crystal & symmetry & case & method & remark & surface ionization energy [eV] \\
\hline
Na3GeTe3 & P21/c, No. 14 & (100) facet, top layer Na, then Te, from the bulk band edges & DFT-HSE06 & - & 4.7 \\
Cu2In2Se3S & C2, No. 5 & (110) facet, top layer Se, then In, from the bulk band edges & DFT-HSE06 & - & 5.7 \\
WMo2S6 & Cm, No. 8 & isolated sheet, N = 4 layers & DFT (LDA) & doubtful & 5.6 \\
B2SO6 & P21/c, No. 14 & (110) facet & r2SCAN+rVV10 & - & 8.7 \\
BaCu3O4 & Cmmm, No. 65 & (001) facet & DFT-r2SCAN & - & 2.0 \\
Ba2SnTe2S2 & P21/m, No. 11 & (001) facet, top layer Ba, then Te, from the bulk band edges & r2SCAN+rVV10 & - & 3.6 \\
Ba3PN & P63/mmc, No. 194 & (0001) facet, top layer a half layer of N, then Ba3P, from the bulk band edges & r2SCAN+rVV10 & - & 3.4 \\
Ca4SiN4 & P21/c & (10-1) surface, ending in Si over N, from the bulk band edges & DFT-r2SCAN & - & 4.0 \\
Ba2Bi2O2Te3 & C2/m & (010) surface, 4.3 Å film & optPBE-vdW & - & 4.9 \\
BiHP4O12 & P-1, No. 2 & (010) facet, top layer H (out of HO), then O, O, P, O (out of HO) and PO, from the bulk band edges & DFT-r2SCAN & - & 8.4 \\
hexagonal La2O3 & P-3m1 & (01-11) surface & DFT-r2SCAN & - & 5.0 \\
ZnGeF6 (zinc hexafluorogermanate) & R-3, No. 148 & (01-12) facet, top layer F, then 2 F, from the bulk band edges & DFT-HSE06 & - & 12.1 \\
Be2ZnH6 & Ibam & (110) surface & DFT-r2SCAN & - & 7.1 \\
ScGaO3 & C2/c, No. 15 & (110) facet, top layer O, then Sc, from the bulk band edges & DFT-HSE06 & - & 7.8 \\
tetragonal rubidium hexaiodotellurate & - & (101) facet, top layer I, then RbI, from the bulk band edges & r2SCAN+rVV10 & - & 5.9 \\
BeCdSi2As4 & I-4, No. 82 & (110) facet, top layer As, then BeSi, from the bulk band edges & DFT-HSE06 & - & 5.6 \\
Mg5CdO6 & C2/m & (131) surface, ending in O over Mg5CdO4, from the bulk band edges & DFT-r2SCAN & - & 4.9 \\
Cu2InAlTe4 & I-4, No. 82 & (101) facet, top layer Te, then In, from the bulk band edges & DFT-HSE06 & - & 5.3 \\
Ca2HgBr6 & C2/m, No. 12 & isolated sheet, N = 3 layers & r2SCAN+D3(BJ) & - & 7.4 \\
apatite-type Ba10(PO4)6S & - & (01-12) facet, top layer BaO (out of Ba3O), then O, O (out of PO3), a half layer of Ba, PO2 (out of PO3), 2 Ba (out of Ba3O) and Ba, from the bulk band edges & DFT-HSE06 & - & 4.6 \\
IrF3 (iridium trifluoride) & R-3c, No. 167 & (11-20) facet, film thickness 9.9 Å & r2SCAN+SOC & - & 6.6 \\
Zn2Si2As3P & C2 & (110) surface, ending in half a plane of Zn over As, from the bulk band edges & DFT-HSE06 & - & 5.5 \\
Rb2GeS3 & C2/m, No. 12 & (20-1) facet, top layer Rb, then S, from the bulk band edges & DFT-HSE06 & - & 5.1 \\
Ba4In6O13 & Iba2, No. 45 & (130) facet, top layer O, then InO, O and Ba, from the bulk band edges & DFT-r2SCAN & - & 4.7 \\
BaNCOI & Pnma & (001) surface, 11.8 Å film & HSE12s & - & 6.5 \\
Th2S3-type titanium(III) oxide & - & (001) facet, top layer TiO, then O, from the bulk band edges & r2SCAN+U & - & 3.8 \\
RbGd2CuS4 & Cmcm, No. 63 & (001) facet, top layer RbCuS, then S, from the bulk band edges & DFT-HSE06 & - & 4.7 \\
HRhS2 & Pmn21, No. 31 & isolated sheet, N = 2 layers & HSE06+D3 & - & 6.1 \\
HfSn2S6 & P-31m, No. 162 & isolated sheet, N = 2 layers & HISS & - & 7.9 \\
Mg4Te3S & Pmn21 & (100) surface, ending in Mg over 2 Te, from the bulk band edges & DFT-HSE06 & - & 6.5 \\
Rb2TeO3 & P-3 & (0001) surface & DFT-r2SCAN & - & 4.2 \\
FeSi-type OsSi & P213 & (111) surface, ending in half a plane of Os over 3 Si, from the bulk band edges & DFT-r2SCAN & - & 4.8 \\